amorphous Cu71Zr29 was studied in r2SCAN (remark: a learned potential made the glass), where its specific heat capacity in the harmonic approximation at 500 K equals 0.342 J/(g K) and its specific heat capacity in the harmonic approximation at 600 K equals 0.344 J/(g K).
amorphous 32Ga2O3–32In2O3–36.1ZnO (mol%) was studied in r2SCAN+rVV10 (remark: a learned potential made the glass), where its specific heat capacity in the harmonic approximation at 500 K equals 0.495 J/(g K) and its specific heat capacity in the harmonic approximation at 600 K equals 0.510 J/(g K).
Within r2SCAN+rVV10, amorphous Si0.72Ba0.28O0.86N0.573 (remark: a learned potential made the glass) is found to have a specific heat capacity in the harmonic approximation at 500 K of 0.615 J/(g K) and a specific heat capacity in the harmonic approximation at 600 K of 0.650 J/(g K).
Within r2SCAN+rVV10, amorphous 45.9SiO2–36.5ZrO2–17.6Ta2O5 (mol%) (remark: a learned potential made the glass) is found to have a specific heat capacity in the harmonic approximation at 100 K of 0.169 J/(g K), a specific heat capacity in the harmonic approximation at 150 K of 0.255 J/(g K), a specific heat capacity in the harmonic approximation at 200 K of 0.324 J/(g K), a specific heat capacity in the harmonic approximation at 250 K of 0.378 J/(g K), a specific heat capacity in the harmonic approximation at 300 K of 0.420 J/(g K) and a specific heat capacity in the harmonic approximation at 400 K of 0.480 J/(g K).
Within r2SCAN+rVV10, amorphous Si30Ga26Zn25W19 oxide (remark: a learned potential made the glass) is found to have a specific heat capacity in the harmonic approximation at 500 K of 0.557 J/(g K) and a specific heat capacity in the harmonic approximation at 600 K of 0.583 J/(g K).
amorphous 66SnO2–27SiO2–7ZnO (mol%) was studied in r2SCAN+rVV10 (remark: a learned potential made the glass), where its specific heat capacity in the harmonic approximation at 100 K equals 0.175 J/(g K), its specific heat capacity in the harmonic approximation at 150 K equals 0.262 J/(g K), its specific heat capacity in the harmonic approximation at 200 K equals 0.331 J/(g K), its specific heat capacity in the harmonic approximation at 250 K equals 0.385 J/(g K), its specific heat capacity in the harmonic approximation at 300 K equals 0.427 J/(g K) and its specific heat capacity in the harmonic approximation at 400 K equals 0.484 J/(g K).
amorphous As24Se76 was studied in r2SCAN+rVV10 (remark: a learned potential made the glass), where its specific heat capacity in the harmonic approximation at 500 K equals 0.314 J/(g K) and its specific heat capacity in the harmonic approximation at 600 K equals 0.315 J/(g K).
amorphous Si44H30C19O7 (density 2.209 g/cm³) was studied in r2SCAN+rVV10 (remark: a learned potential made the glass), where its specific heat capacity in the harmonic approximation at 500 K equals 1.13 J/(g K) and its specific heat capacity in the harmonic approximation at 600 K equals 1.21 J/(g K).
Within r2SCAN+rVV10, amorphous 54.9SiO2–20.3Al2O3–10.5B2O3–14.4MgO (mol%) (remark: a learned potential made the glass) is found to have a specific heat capacity in the harmonic approximation at 100 K of 0.272 J/(g K), a specific heat capacity in the harmonic approximation at 150 K of 0.436 J/(g K), a specific heat capacity in the harmonic approximation at 200 K of 0.575 J/(g K), a specific heat capacity in the harmonic approximation at 250 K of 0.691 J/(g K), a specific heat capacity in the harmonic approximation at 300 K of 0.788 J/(g K) and a specific heat capacity in the harmonic approximation at 400 K of 0.931 J/(g K).
Within r2SCAN+rVV10, amorphous 90.5Al2O3–9.5ZrO2 (mol%) (remark: a learned potential made the glass) is found to have a specific heat capacity in the harmonic approximation at 100 K of 0.209 J/(g K), a specific heat capacity in the harmonic approximation at 150 K of 0.375 J/(g K), a specific heat capacity in the harmonic approximation at 200 K of 0.524 J/(g K), a specific heat capacity in the harmonic approximation at 250 K of 0.648 J/(g K), a specific heat capacity in the harmonic approximation at 300 K of 0.746 J/(g K) and a specific heat capacity in the harmonic approximation at 400 K of 0.880 J/(g K).
amorphous Ge24As20Te56 was studied in r2SCAN+rVV10 (remark: a learned potential made the glass), where its specific heat capacity in the harmonic approximation at 500 K equals 0.237 J/(g K) and its specific heat capacity in the harmonic approximation at 600 K equals 0.238 J/(g K).
amorphous Fe59Mn17Ta16Mo8 was studied in r2SCAN (remark: a learned potential made the glass; some cells are partly ordered), where its specific heat capacity in the harmonic approximation at 500 K equals 0.306 J/(g K) and its specific heat capacity in the harmonic approximation at 600 K equals 0.308 J/(g K).
amorphous Hf0.85Sc0.15O0.77N0.77 was studied in r2SCAN+rVV10 (remark: a learned potential made the glass), where its specific heat capacity in the harmonic approximation at 500 K equals 0.311 J/(g K) and its specific heat capacity in the harmonic approximation at 600 K equals 0.322 J/(g K).
amorphous La40Ta35Al25 oxide was studied in r2SCAN+rVV10 (remark: a learned potential made the glass), where its specific heat capacity in the harmonic approximation at 500 K equals 0.407 J/(g K) and its specific heat capacity in the harmonic approximation at 600 K equals 0.421 J/(g K).
amorphous Si0.62B0.27Ca0.11O1.298N0.305 was studied in r2SCAN+rVV10 (remark: a learned potential made the glass), where its specific heat capacity in the harmonic approximation at 100 K equals 0.267 J/(g K), its specific heat capacity in the harmonic approximation at 150 K equals 0.419 J/(g K), its specific heat capacity in the harmonic approximation at 200 K equals 0.550 J/(g K), its specific heat capacity in the harmonic approximation at 250 K equals 0.661 J/(g K), its specific heat capacity in the harmonic approximation at 300 K equals 0.755 J/(g K) and its specific heat capacity in the harmonic approximation at 400 K equals 0.901 J/(g K).
amorphous Hf0.5La0.39Al0.11O1.43N0.214 was studied in r2SCAN+rVV10 (remark: a learned potential made the glass), where its specific heat capacity in the harmonic approximation at 100 K equals 0.137 J/(g K), its specific heat capacity in the harmonic approximation at 150 K equals 0.197 J/(g K), its specific heat capacity in the harmonic approximation at 200 K equals 0.243 J/(g K), its specific heat capacity in the harmonic approximation at 250 K equals 0.276 J/(g K), its specific heat capacity in the harmonic approximation at 300 K equals 0.299 J/(g K) and its specific heat capacity in the harmonic approximation at 400 K equals 0.329 J/(g K).
Within r2SCAN, amorphous Fe57P20W13Co10 (remark: a learned potential made the glass) is found to have a specific heat capacity in the harmonic approximation at 100 K of 0.198 J/(g K), a specific heat capacity in the harmonic approximation at 150 K of 0.265 J/(g K), a specific heat capacity in the harmonic approximation at 200 K of 0.301 J/(g K), a specific heat capacity in the harmonic approximation at 250 K of 0.322 J/(g K), a specific heat capacity in the harmonic approximation at 300 K of 0.335 J/(g K) and a specific heat capacity in the harmonic approximation at 400 K of 0.348 J/(g K).
Within r2SCAN+rVV10, amorphous 70.1ZnO–9.6In2O3–16.9GeO2–3.4Ga2O3 (mol%) (remark: a learned potential made the glass) is found to have a specific heat capacity in the harmonic approximation at 100 K of 0.217 J/(g K), a specific heat capacity in the harmonic approximation at 150 K of 0.308 J/(g K), a specific heat capacity in the harmonic approximation at 200 K of 0.376 J/(g K), a specific heat capacity in the harmonic approximation at 250 K of 0.427 J/(g K), a specific heat capacity in the harmonic approximation at 300 K of 0.463 J/(g K) and a specific heat capacity in the harmonic approximation at 400 K of 0.510 J/(g K).
Within r2SCAN+rVV10, amorphous 51.5In2O3–28.8GeO2–19.7ZnO (mol%) (remark: a learned potential made the glass) is found to have a specific heat capacity in the harmonic approximation at 500 K of 0.456 J/(g K) and a specific heat capacity in the harmonic approximation at 600 K of 0.469 J/(g K).
Within r2SCAN, amorphous Nb70Si30 (remark: a learned potential made the glass) is found to have a specific heat capacity in the harmonic approximation at 100 K of 0.178 J/(g K), a specific heat capacity in the harmonic approximation at 150 K of 0.240 J/(g K), a specific heat capacity in the harmonic approximation at 200 K of 0.275 J/(g K), a specific heat capacity in the harmonic approximation at 250 K of 0.295 J/(g K), a specific heat capacity in the harmonic approximation at 300 K of 0.307 J/(g K) and a specific heat capacity in the harmonic approximation at 400 K of 0.320 J/(g K).